hexagonal ScNbN2 (space group P63/mmc, No. 194) by DFT-LDA => mass density 6.65 g/cc, N(EF) 0.01 per eV per atom
fcc Ca (space group Fm-3m) by r2SCAN meta-GGA => mass density 1.54 g/cc, energy above the convex hull of competing phases 1 meV atom⁻¹, N(EF) 1.24 per eV per atom [measured: density 1.53 g/cm³ (fcc, 293 K)]
orthorhombic TlTaSe3 (space group C2221, No. 20) by r2SCAN+rVV10 => mass density 7.77 g/cc, energy above the convex hull of competing phases 42 meV atom⁻¹, cohesive energy (E_coh) 4.48 eV per atom, N(EF) 0.18 per eV per atom
monoclinic silver tetrafluoroaurate (AgAuF4) (space group C2/m, No. 12) by r2SCAN+rVV10 => mass density 7.16 g/cc, energy above the convex hull of competing phases 20 meV atom⁻¹, cohesive energy (E_coh) 3.03 eV per atom
monoclinic Tl2Ti4O9 (space group C2/m, No. 12) by r2SCAN meta-GGA => mass density 5.88 g/cc, energy above the convex hull of competing phases 1 meV atom⁻¹, cohesive energy (E_coh) 6.07 eV per atom
orthorhombic TaVO5 (space group Pnma, No. 62) by r2SCAN+U => mass density 4.50 g/cc, energy above the convex hull of competing phases -37 meV atom⁻¹
Mn2MoO6 (space group P42/mnm) by r2SCAN+U => mass density 5.39 g/cc, energy above the convex hull of competing phases 41 meV atom⁻¹, N(EF) 0.18 per eV per atom
YTi2O5F (space group P21/m) by r2SCAN meta-GGA => mass density 4.21 g/cc, energy above the convex hull of competing phases 7 meV atom⁻¹, cohesive energy (E_coh) 6.80 eV per atom